Laboratory data

compound	Sommerfeld coefficient (measured) [mJ/(mol K²)]
Mg	1.4